Simulation summary

crystal, symmetry, functional, theoretical band gap [eV], experiment
LiCrCl₄, "Imma, #74", HSE06, 3.10, -
MgZn₄O₅, "Cmc2₁, #36", r2SCAN, 1.73, "Zn0.8Mg0.2O (alloy, wurtzite, P63mc): optical gap = 3.75 eV (film, 300 K, nominal composition, Mg fraction 0.1725 by EDX, Tauc plot of absorption)"
Na₃Th₂PaTe₆, "C2/m, #12", HSE06, 0.00, -
Fe₂Ni₁₂InGa, "I4/mmm, #139", r2SCAN, 0.00, -